{"formula": "BeZrTe", "sg": "Cmcm", "xc": "r²SCAN", "bulk modulus B [GPa]": 41}
{"formula": "Ti6IrBi", "sg": "Pm-3", "xc": "r²SCAN", "bulk modulus B [GPa]": 139}
{"formula": "ScMn6AlGe5", "sg": "P-6m2", "xc": "r²SCAN", "bulk modulus B [GPa]": 101}
{"formula": "CoTaS4", "sg": "Pmn2_1", "xc": "r²SCAN+rVV10", "bulk modulus B [GPa]": 45}
{"formula": "Y2ZrGa9", "sg": "P4/mmm", "xc": "r²SCAN", "bulk modulus B [GPa]": 82}
{"formula": "IrB4", "sg": "R-3m", "xc": "MACE-MPA-0 (machine-learned potential)", "remark": "doubtful: it relaxed to a cell whose proportions differ from the given one's by over 8%", "bulk modulus B [GPa]": 305}
{"formula": "PtAg2Au9", "sg": "P4/mmm", "xc": "r²SCAN", "bulk modulus B [GPa]": 151}
{"formula": "TaW3", "sg": "Fm-3m", "xc": "r²SCAN", "bulk modulus B [GPa]": 292}
{"formula": "SrY2Si2S8", "sg": "Cc", "xc": "r²SCAN", "bulk modulus B [GPa]": 45}
{"formula": "rutile germanium oxide", "xc": "BLYP", "bulk modulus B [GPa]": 180, "expt.": "bulk modulus = 259 GPa (tetragonal)"}
{"formula": "CaPd5Ge2", "sg": "Immm", "xc": "r²SCAN", "bulk modulus B [GPa]": 122}
{"formula": "thortveitite-type scandium pyrogermanate", "sg": "C2/m", "xc": "r²SCAN", "bulk modulus B [GPa]": 155}
{"formula": "Ca2Pb3(AsO4)3Cl", "sg": "P63/m", "xc": "r²SCAN", "bulk modulus B [GPa]": 67}
{"formula": "CaAuZn3", "sg": "Cmcm", "xc": "PBEsol", "bulk modulus B [GPa]": 73}
{"formula": "VMoPd4", "sg": "Pmmm", "xc": "r²SCAN", "bulk modulus B [GPa]": 208}
{"formula": "Hf4NbC5", "sg": "R-3m", "xc": "r²SCAN", "bulk modulus B [GPa]": 259}
{"formula": "VNi", "sg": "Pmma", "xc": "PBEsol", "bulk modulus B [GPa]": 228}
{"formula": "Sn2TeSe", "sg": "R-3m", "xc": "r²SCAN+rVV10", "bulk modulus B [GPa]": 51}
{"formula": "rock salt tin antimonide", "xc": "PET-MAD-S 1.6 (machine-learned potential)", "bulk modulus B [GPa]": 57}
{"formula": "Co4AlSi3", "sg": "Im-3m", "xc": "r²SCAN", "bulk modulus B [GPa]": 236}
{"formula": "Cs8VAs14O3F", "sg": "P1", "xc": "r²SCAN+rVV10", "bulk modulus B [GPa]": 11}
{"formula": "Fe2PdAl3", "sg": "C2/m", "xc": "r²SCAN", "bulk modulus B [GPa]": 141}
{"formula": "Tl2SiSe3", "sg": "P-1", "xc": "r²SCAN", "bulk modulus B [GPa]": 16}
{"formula": "PdCuAuGa", "sg": "Pmmm", "xc": "r²SCAN", "bulk modulus B [GPa]": 158}